DFT results

Compound	Symmetry	Functional	Bulk modulus [GPa]
HfFe3B2	P6/mmm	r2SCAN meta-GGA	234